First-principles data

Calculations on Ba₃SnNb₂O₉ (space group P3̄m1) with r2SCAN shifted to the HSE06 gap yield a n_∞ of 2.30, an ε_∞ of 5.29, a refractive index at 589 nm of 2.54, a birefringence in the long-wavelength limit of 0.058, a birefringence at 589 nm of 0.021 and a direct absorption edge (α = 1 μm⁻¹) of 2.17 eV.
With DFT-r2SCAN, we obtain for TiRuZn (space group I4mm) an E above hull of 68 meV atom⁻¹, an atomisation energy per atom of 4.66 eV per atom and a density ρ of 8.27 g/cm³.